Calculated properties

compound & symmetry & theory & remark & result \\
\hline
CuMnP2O7 & C2 & r2SCAN+U & elastically unstable & C$_{11}$ 169 GPa; C$_{12}$ 67.3 GPa; C$_{13}$ 83.5 GPa; C$_{22}$ 228 GPa; C$_{23}$ 125 GPa; C$_{33}$ 195 GPa \\
(C4H6O4)(CH4ON2) & C2/c & r2SCAN+rVV10 & - & heat of formation -0.7 eV per atom \\
monoclinic Rb$_{2}$LaUSe$_{4}$ & P2/m & r2SCAN+rVV10 & - & n-type DOS effective mass 0.99 m₀; conduction band effective density of states N$_{c}$ at 300 K 2.5e+19 cm⁻³; energy difference from the first conduction band to the next with the same spin 0.02 eV; m$_{h}$ 3.1 m₀; valence band DOS mass 4.2 m₀; valence band effective density of states N$_{v}$ at 300 K 2.2e+20 cm⁻³ \\
trigonal Pu2NaCs3Br9 & P-3m1, trigonal & r2SCAN+U & - & 5p orbital population per Cs atom (occupied states) 6.0; mean energy of the filled cesium 5p states measured from the Fermi level -10.20 eV; 6d orbital population per Pu atom (occupied states) 1.7; 5f orbital population per Pu atom (occupied states) 5.6; mean energy of the filled plutonium 5f states measured from the Fermi level -1.41 eV; 4p orbital population per Br atom (occupied states) 5.5 \\